First-principles data

Calculations on ErYbVO₄ (space group P4̄2₁m) with r2SCAN+U (remark: 4f moments left out; the magnetic order is undecided) yield a net magnetic moment of 2.00 μB/formula unit. With r2SCAN meta-GGA, we obtain for BiNbO4 (space group P21) a net magnetic moment of 0.00 μB/formula unit. Calculations on RbCuThTe3 (space group Cmcm) with r2SCAN+rVV10 yield a net magnetic moment of 0.00 μB/formula unit. With HSE06 hybrid DFT, we obtain for Hf₂N₂Te (space group C2/c) a net magnetic moment of 0.00 μB/formula unit. Calculations on LiMnIn₄Se₈ (space group R3m) with r2SCAN+rVV10 yield a net magnetic moment of 4.00 μB/formula unit. With DFT (PBEsol), we obtain for ZnCuCr4Se8 (space group F-43m) a net magnetic moment of 11.03 μB/formula unit. Calculations on Li6CuGa2 (space group R-3m) with r2SCAN meta-GGA yield a net magnetic moment of 0.00 μB/formula unit. With DFT-LDA, we obtain for CrNi₃ (space group Pmmm) (remark: doubtful) a net magnetic moment of 0.00 μB/formula unit.